CoMnAs$_2$O$_6$ [#15] by r2SCAN+U -> cell volume 498.0 Å³, number of formula units Z 4, volume per atom 12.45 Å³
SrCaF$_4$ [#141] by r2SCAN meta-GGA -> cell volume 354.6 Å³, number of formula units Z 4
Ba$_2$AlAu [#38] by r2SCAN+SOC -> cell volume 282.5 Å³, number of atoms in the cell 8
Sb$_{16}$Se$_{21}$S$_3$ [#2] by r2SCAN+rVV10 -> cell volume 2206 Å³, number of formula units Z 2, volume per atom 27.57 Å³
Mg$_3$IrO$_6$ [#163] by r2SCAN meta-GGA -> cell volume (20 atoms) 205.2 Å³
SnO$_2$ [#40] by PET-OMAD-S (machine-learned potential) -> cell volume 532.2 Å³, number of formula units Z 8
In$_4$Ga$_2$P$_5$As [#6] by DFT (PBE) -> cell volume 299.4 Å³, number of formula units Z 1
face-centered cubic Ag by r2SCAN meta-GGA -> cell volume 69.23 Å³, number of atoms in the cell 4
C$_5$H$_{10}$ [#14] by r2SCAN+rVV10 -> cell volume 434.4 Å³, number of atoms in the cell 60
L12 TiCo3 [Pm-3m] by EAM (force field) -> cell volume (4 atoms) 50.50 Å³, volume per atom 12.62 Å³
CsSbO2 [C2/c] by r2SCAN+rVV10 -> cell volume (Z = 4) 369.0 Å³
AlB2-type HfB2 [P6/mmm] by DFT (PBEsol) -> cell volume 29.19 Å³, number of atoms in the cell 3